With r²SCAN+rVV10, we obtain for KC6OF5·2H2O (C2/c) an energy separation between the two highest valence bands of 0.57 eV.

With r²SCAN+rVV10, we obtain for Cl6 Th1 Tl2 (P21/c) an energy separation between the two highest valence bands of 0.00 eV.

With DFT-r2SCAN, we obtain for As2 Na3 O14 Sb3 (P21/c) an energy separation between the two highest valence bands of 0.00 eV.

With r²SCAN+rVV10, we obtain for C10H11BrO2 (P21) an energy separation between the two highest valence bands of 0.00 eV.

With DFT-r2SCAN, we obtain for Bi2MoO6 (Cmce) an energy separation between the two highest valence bands of 0.00 eV.

Calculations on In2GaAlS6 (C2/c) with DFT-r2SCAN yield an energy separation between the two highest valence bands of 0.00 eV.

Calculations on C6H2N6O2 (P21/c) with r²SCAN+rVV10 yield an energy separation between the two highest valence bands of 0.00 eV.

Calculations on Na5 P3 Si1 (P21/c) with DFT-r2SCAN yield an energy separation between the two highest valence bands of 0.00 eV.

Calculations on Ba3SeS2 (P-3m1) with r²SCAN+rVV10 yield an energy separation between the two highest valence bands of 0.00 eV.

Calculations on As1 Hg1 Na1 (Fddd) with r²SCAN+rVV10 yield an energy separation between the two highest valence bands of 0.00 eV.

Calculations on RaTe2O6 (Cmcm) with DFT-r2SCAN yield an energy separation between the two highest valence bands of 0.03 eV.

With DFT-r2SCAN, we obtain for HoCdRhO4 (Imma) an energy separation between the two highest valence bands of 0.02 eV.

Calculations on YSiF7 (P21) with DFT-r2SCAN yield an energy separation between the two highest valence bands of 0.00 eV.

Calculations on Ac2 Bi1 Li1 O6 (P21/c) with DFT-r2SCAN yield an energy separation between the two highest valence bands of 0.09 eV.

With DFT-r2SCAN, we obtain for Co5 Rb1 S8 (C2/m) an energy separation between the two highest valence bands of 0.12 eV.

With r²SCAN+rVV10, we obtain for CH2N5Rb (Pnma) an energy separation between the two highest valence bands of 0.00 eV.

With DFT-r2SCAN, we obtain for Ge1 Hg1 O6 Te1 (P312) an energy separation between the two highest valence bands of 0.00 eV.

With DFT-r2SCAN, we obtain for Na2 O8 P1 W1 Y1 (Ibca) an energy separation between the two highest valence bands of 0.00 eV.

With DFT-r2SCAN, we obtain for Ge1 In2 O6 Zn1 (R3) an energy separation between the two highest valence bands of 0.00 eV.

With r²SCAN+rVV10, we obtain for C17H12FNO (P-1) an energy separation between the two highest valence bands of 0.00 eV.

Calculations on H1 Na1 Se1 Zn1 (R-3m) with DFT-r2SCAN yield an energy separation between the two highest valence bands of 0.16 eV.

With r²SCAN+rVV10, we obtain for C20H17NO8S2 (P1) an energy separation between the two highest valence bands of 0.03 eV.

Calculations on Ba3 Bi4 (Fdd2) with r²SCAN+rVV10 yield an energy separation between the two highest valence bands of 0.00 eV.

Calculations on K3 S6 Tb1 Y2 (C2/m) with r²SCAN+rVV10 yield an energy separation between the two highest valence bands of 0.00 eV.

Calculations on MgInAlTe4 (I-4) with r²SCAN+rVV10 yield an energy separation between the two highest valence bands of 0.00 eV.

With r²SCAN+rVV10, we obtain for BaAu2SnSe4 (C2221) an energy separation between the two highest valence bands of 0.47 eV.

With DFT-r2SCAN, we obtain for Ba2 In2 O5 (C2/c) an energy separation between the two highest valence bands of 0.14 eV.

With r²SCAN+rVV10, we obtain for F2 O3 Se1 Ti1 (P21/c) an energy separation between the two highest valence bands of 0.00 eV.

Calculations on Br1 In1 S1 (P3m1) with r²SCAN+rVV10 yield an energy separation between the two highest valence bands of 0.05 eV.

Calculations on O8 S2 Te1 (C2/m) with r²SCAN+rVV10 yield an energy separation between the two highest valence bands of 0.38 eV.

Calculations on As12 Ba14 Sn3 (R3) with r²SCAN+rVV10 yield an energy separation between the two highest valence bands of 0.00 eV.

With r²SCAN+rVV10, we obtain for Ag1 Bi5 Te8 (F-43m) an energy separation between the two highest valence bands of 0.11 eV.